compound & space group & method & distance from carbon to the furthest atom in its first coordination sphere [Å] \\
\hline
Nb$_8$Sn$_3$AuC$_4$ & Imm2 & r2SCAN & 2.209 \\